{"compound": "GaLa6Sb2", "space_group": "P-62m", "method": "SevenNet-l3i5 (machine-learned potential)", "unit cell volume (Z = 1) [Å³]": 292.9}
{"compound": "blue gold (In2Au)", "method": "LAK", "volume of the unit cell [Å³]": 305.2, "number of formula units Z": 4}
{"compound": "tetradymite-type Sb2Te2Se", "space_group": "R-3m", "method": "r²SCAN+D4", "unit-cell volume (hexagonal axes) [Å³]": 469.5, "number of formula units Z": 3, "volume per atom [Å³]": 31.30}
{"compound": "zirconium monotelluride", "space_group": "P-6m2", "method": "OFR2", "unit cell volume (Z = 1) [Å³]": 47.32}